r2SCAN gives tetragonal CdSiBi2 [I-42d, no. 122] a cell volume (16 atoms) of 538.2 Å³.

PET-OMAD-S (machine-learned potential) gives cubic ordered Hf0.5Ti0.5Zn [Fm-3m, no. 225] a volume of the unit cell (16 atoms) of 258.8 Å³.